Na$_6$BP(PO$_4$)$_2$ (Imm2, orthorhombic) was studied in r2SCAN with independent particles and HSE06's gap, at long wavelengths, where its IPA birefringence Δn(0) in the static limit equals 0.379 and its n(0) (IPA) equals 1.86.
Ba$_4$Sr$_2$Au (C2/m, monoclinic) was studied in DFT (r2SCAN), where its bulk modulus equals 11 GPa.
chernovite-(Y) (yttrium arsenate) (at T = 300 K) was studied in DFT (r2SCAN), where its a-axis phonon thermal conductivity κ$_{ph}$ equals 11 W/mK, its lattice thermal conductivity κ$_l$ in the b direction equals 11 W/mK and its c-axis phonon thermal conductivity k$_{ph}$ equals 18 W/mK.
Pm-3m ScAl3(111) on R-3m MgAl2Se4(0001) was studied in r2SCAN+rVV10 (remark: this method failed a lab check: work of separation), where its work of separation per unit area equals 0.28 J m⁻².